We ran r²SCAN+rVV10 with HSE06 band edges on the 2D heterostructure HfNBr/MoS$_2$ (remark: this method failed a lab check: barrier for holes) and found that its hole barrier from MoS$_2$ into HfNBr is 0.749 eV. We ran r²SCAN on Ga$_6$AsBi$_5$ (C222, no. 21) (fixed Ga$_6$AsSb$_5$ cell) and found that its DOS near E$_F$ (about ±0.4 eV) is 0.044 states/eV per atom. We ran r²SCAN+rVV10 on the yttrium gallium sulfide YGaS$_3$ (Ama2, no. 40) and found that its hole effective mass along b is 0.66 m_0, its a-axis hole effective mass is 2.2 m_0 and its hole effective mass along c is 4.2 m_0. When the V-Mn-Ga compound V$_4$MnGa (P4/mmm, no. 123) is calculated with r²SCAN, the average V Bader charge is 0.33 e, the average Mn Bader charge is -0.45 e and the average Ga Bader charge is -0.87 e. When praseodymium monoarsenide (P4/mmm, no. 123) is calculated with r²SCAN+rVV10, the average Pr Bader charge is 1.41 e and the average As Bader charge is -1.41 e. We ran PET-OMat-S (machine-learned potential) on the Mo-Pt compound Mo$_3$Pt$_5$ (P4/mmm, no. 123) and found that its lowest optical phonon frequency at Γ (imaginary shown as negative) is 42.91 1/cm. When the lithium manganese chromium oxide LiMn$_2$Cr$_3$O$_8$ (R3m, no. 160) is calculated with r²SCAN+U, the Cr atomic magnetic moment μ(Cr) is 2.42 μB. When the barium bismuth iridium oxide Ba$_2$BiIrO$_6$ (R-3, no. 148) is calculated with r²SCAN+rVV10, the calculated density is 8.48 g/cm^3, the E$_{compound}$ − E$_{competing}$ phases is 8 meV/atom and the cohesive energy per atom is 5.14 eV per atom. We ran LDA on W2V2S5Te3 (Pm) and found that its computed E$_{gap}$ is 0.00 eV. We ran r²SCAN+rVV10 on K$_9$O$_2$Br$_3$F (P-3m1, no. 164) and found that its per-atom electron population of the occupied K(3p) states is 5.9, its occupied K 3p band centre relative to E$_F$ is -16.51 eV, its per-atom electron population of the occupied O(2p) states is 5.4, its occupied O 2p band centre relative to E$_F$ is -2.82 eV, its per-atom electron population of the occupied Br(4p) states is 5.7 and its occupied Br 4p band centre relative to E$_F$ is -6.13 eV. We ran r²SCAN on the yttrium nitride Y$_6$N$_5$ (C2/m, no. 12) and found that its maximum phonon frequency is 512 1/cm, its centroid of the phonon DOS is 277 1/cm, its Debye temperature θ$_D$ from the average phonon frequency is 532 K, its width of the widest forbidden frequency range between phonon bands is 19 1/cm, its energy of zero-point lattice vibrations is 51.6 meV/atom and its heat capacity per unit mass at constant volume and 298 K is 0.386 J g⁻¹ K⁻¹. We ran r²SCAN+U and HSE06 on the silver chromium oxide AgCr$_3$O$_8$ (C2/m, no. 12) and found that its position of the strongest infrared absorption band is 789 1/cm, its integrated intensity of the strongest infrared absorption band is 4032 km/mol, its combined IR intensity of all vibrational modes is 10602 km/mol and its ω$_{LO}$,max is 1007 1/cm. We ran r²SCAN on TaW2Ru (Fm-3m) (on the lattice of TaW2Ag) (remark: doubtful) and found that its Fermi velocity averaged over the Fermi surface is 3.567 10⁵ m/s. When Hf(CO3)2 (P21/c) is calculated with r²SCAN+rVV10, the calculated density is 4.51 g/cm^3, the E$_{compound}$ − E$_{competing}$ phases is 19 meV/atom and the cohesive energy per atom is 6.55 eV per atom. When orthorhombic lanthanum disulphide is calculated with r²SCAN, the mean atoms-in-molecules (AIM) basin volume for La is 20.2 Å3 and the mean atoms-in-molecules (AIM) basin volume for S is 24.9 Å3. We ran r²SCAN+rVV10 on the sodium technetium bromide NaTc$_{12}$Br$_{25}$ (P-1, no. 2) and found that its electric field gradient V$_{zz}$ at Na is -0.66 ×10²¹ V/m², its η of the EFG at Na is 0.46, its modulus of the sodium nuclear quadrupole coupling e²Qq/h is 1.66 MHz and its highest ν$_{NQR}$(Na) is 0.858 MHz. When the Ti-Nb-Au compound Ti$_3$Nb$_3$Au (P-1, no. 2) is calculated with r²SCAN, the free-carrier plasma frequency is 2.43 eV, the square root of the mean-square Fermi velocity is 1.96 ×10⁵ m/s, the bulk resistivity × electron mean free path is 17.9 ×10⁻¹⁶ Ω m², the min. plasma freq. is 2.14 eV, the Drude plasma energy (maximum over directions) is 2.75 eV and the resistivity–mean free path product along the best axis is 14.5 ×10⁻¹⁶ Ω m². When La3ZnGa3 (C2/m) is calculated with r²SCAN, the magnetic moment is 0.05 μB/atom. We ran r²SCAN on the Ba-In-Al compound BaInAl (Pnma, no. 62) and found that its nearest-neighbour In–Al distance is 2.91 angstrom and its nearest-neighbour Ba–Al distance is 3.44 angstrom. We ran r²SCAN on InTi$_4$C$_2$As (P-6m2, no. 187) and found that its free-carrier plasma frequency is 3.76 eV, its square root of the mean-square Fermi velocity is 4.11 ×10⁵ m/s, its bulk resistivity × electron mean free path is 14.9 ×10⁻¹⁶ Ω m², its min. plasma freq. is 2.60 eV, its Drude plasma energy (maximum over directions) is 4.22 eV and its resistivity–mean free path product along the best axis is 11.9 ×10⁻¹⁶ Ω m². When ruthenium-99 Mössbauer spectra of magnesium ruthenium aluminum boride Mg$_2$Ru$_5$AlB$_2$ (P4/mbm, no. 127) is calculated with r²SCAN, the average isomer shift relative to Ru metal is -0.29 mm/s. We ran r²SCAN on the Hf-Ni-Cu compound Hf$_3$NiCu$_2$ (Cmmm, no. 65) and found that its magnetic moment is 0.12 μB/atom. When InMg$_2$SbTe$_2$ (Pmn2$_1$, no. 31) is calculated with r²SCAN+rVV10, the magnetic moment is 0.00 μB/atom. When distrontium iridium tetroxide (P2/m, no. 10) is calculated with HSE (remark: doubtful), the computed E$_{gap}$ is 1.26 eV. Experimentally, Sr2IrO4 (I41/acd) has a band gap of 0.62 eV (approximate value).